Crystal  Space group  Method  Volume dependence of the magnetic moment, ∂ln m/∂ln V  Inverse volume compressibility [GPa]
V5Fe4Zn  P4/mmm  r²SCAN  1.66  122